First-principles data

In6P3AsSb2 (space group P3m1, #156) by optB86b-vdW (remark: doubtful: it includes the strain energy of another functional's geometry) -> formation enthalpy -0.10 eV per atom
W5Ir (space group Cmmm, #65) by r2SCAN (remark: doubtful: it includes the strain energy of another functional's geometry) -> formation enthalpy 0.12 eV per atom
Pt4Cu3 (space group R3, #146) by r2SCAN-L (remark: doubtful: it includes the strain energy of another functional's geometry) -> formation enthalpy -0.11 eV per atom
Y2Si4N7 (space group P1, #1) by r2SCAN -> formation enthalpy -1.46 eV per atom
Sr2CuInO3Te (space group P4/nmm, #129) by r2SCAN+D3(BJ) (remark: doubtful: it includes the strain energy of another functional's geometry) -> formation enthalpy -2.02 eV per atom
Pb2BiNbO6 (space group C2/m) by optB86b-vdW (remark: doubtful: it includes the strain energy of another functional's geometry) -> formation enthalpy -1.84 eV per atom
TiRhAgAl (space group I-4m2, #119) by HSE06 -> formation enthalpy -0.39 eV per atom
Y2Se3 (space group C2/m, #12) by r2SCAN -> formation enthalpy -2.21 eV per atom